{"formula": "PbZrO4", "sg": "I4_1/a, tetragonal", "xc": "r2SCAN", "nearest-neighbour Pb–O distance [Å]": 2.09, "nearest-neighbour Zr–O distance [Å]": 2.13}
{"formula": "CaS(100) deposited on cubic C(100)", "xc": "r2SCAN+rVV10", "shortest interatomic distance across the interface [Å]": 1.83}
{"formula": "Sr2AcAlO5", "sg": "I4/mcm", "xc": "r2SCAN", "splitting of the top two valence bands [eV]": 0.00}
{"formula": "KIrAu3C6N6", "sg": "P312, trigonal", "xc": "PBEsol", "electronic DOS in a window of about ±0.4 eV centered on the Fermi energy [states/eV per atom]": 0.214}
{"formula": "Ba2CaNbO6", "sg": "C2/m, monoclinic", "case": "uniaxial [100] strain of -4.5%, laterally clamped", "xc": "MS-PBEl", "calculated energy gap [eV]": 0.00}
{"formula": "FeNO2F6", "sg": "Cmmm, orthorhombic", "case": "pressure: 6 GPa", "xc": "r2SCAN+D3(BJ)", "min. optical phonon freq. at Γ (imag. as negative) [cm^-1]": -37.90}
{"formula": "YPd12Sn3", "sg": "P4/mmm, tetragonal", "xc": "r2SCAN", "yttrium 4d occupation number per atom": 2.0, "normalized first moment of the occupied Y 4d projected density of states about E_F [eV]": -2.78, "palladium 4d occupation number per atom": 9.4, "normalized first moment of the occupied Pd 4d projected density of states about E_F [eV]": -2.76, "tin 5s occupation number per atom": 1.4, "normalized first moment of the occupied Sn 5s projected density of states about E_F [eV]": -7.59}
{"formula": "CsGdRu4Si4", "sg": "P4/mmm, tetragonal", "xc": "r2SCAN", "density [g/cc]": 6.42, "atomization energy per atom [eV per atom]": 5.46, "D(E_F) [per eV per atom]": 0.492}
{"formula": "NbS2/ZrS2 monolayer junction", "xc": "r2SCAN+rVV10 with HSE06 band edges", "remark": "this method failed a lab check: a barrier's change between two contacts, against spectra", "electron Schottky barrier [eV]": 1.132, "hole Schottky barrier [eV]": 0.855}
{"formula": "MgCo2Mn4O12", "sg": "C2, monoclinic", "xc": "r2SCAN+U+rVV10", "E_hull [meV/atom]": 87, "density [g/cc]": 4.71}
{"formula": "CaRu4P12", "sg": "Im-3, cubic", "xc": "r2SCAN", "calculated energy gap [eV]": 0.00}
{"formula": "Cu2Au4Zn3", "sg": "C2/m, monoclinic", "xc": "r2SCAN", "copper 3d occupation number per atom": 9.8, "normalized first moment of the occupied Cu 3d projected density of states about E_F [eV]": -2.76, "gold 5d occupation number per atom": 9.8, "normalized first moment of the occupied Au 5d projected density of states about E_F [eV]": -5.17, "zinc 3d occupation number per atom": 10, "normalized first moment of the occupied Zn 3d projected density of states about E_F [eV]": -7.85}